DFT results

Ta2Ni2GeSi (Pmc21) | r²SCAN | unit cell volume (12 atoms) 163.3 Å³
Zr2PtNi3Si4 (P-4m2) | HSE | unit cell volume 140.1 Å³ | number of formula units Z 1 | volume per atom 14.01 Å³
CdTe | MACE-MPA-0 (machine-learned potential) | unit cell volume (8 atoms) 294.5 Å³
monoclinic In$_2$HgTe$_3$Se (Cm, No. 8) | r²SCAN | unit cell volume (14 atoms) 485.0 Å³